* cubic lithium rubidium potassium arsenide (LiRbKAs) (F4̄3m, #216): DFT (PBEsol) lowest zone-center optical phonon frequency (negative if imaginary) -89.57 cm^-1
* BaMgB2O5 (C2): hybrid DFT (HSE06) lowest zone-center optical phonon frequency (negative if imaginary) 102.2 cm^-1
* rhombohedral GaAlNP (R3m, #160), -1% isotropic strain within the (0001) plane: DFT (r2SCAN) lowest zone-center optical phonon frequency (negative if imaginary) 113.6 cm^-1
* hexagonal Ti-Nb-Al compound TiNbAl (P6₃/mmc, #194), sheared by +3.6% between the [112̄0] and [11̄00] axes: DFT (r2SCAN) lowest zone-center optical phonon frequency (negative if imaginary) 118.0 cm^-1
* A15 Ti₃Pt, sheared by +1.5% between the [001] and [110] axes: DFT (r2SCAN) lowest zone-center optical phonon frequency (negative if imaginary) 115.3 cm^-1
* tetragonal ZnY₂SiN₄ (I4̄2m, #121): SevenNet-0 (machine-learned potential) lowest zone-center optical phonon frequency (negative if imaginary) 123.0 cm^-1
* tetragonal Ca-Mg-Cu compound CaMg₂Cu₃ (P4/mmm, #123): DFT (r2SCAN) lowest zone-center optical phonon frequency (negative if imaginary) 91.15 cm^-1
* Sn3SiGe4 (Amm2), +1% biaxial strain in the (100) plane: DFT (PBEsol) lowest zone-center optical phonon frequency (negative if imaginary) 40.53 cm^-1